DFT results

| Compound | Symmetry | Method | Result |
|---|---|---|---|
| NbVC2 | R-3m | PET-OMat-S (machine-learned potential) | unit cell volume (hexagonal axes, Z = 3) 123.0 Å³ |
| B2P2O7F2 | P-3 | r2SCAN meta-GGA | cell volume (13 atoms) 139.9 Å³ |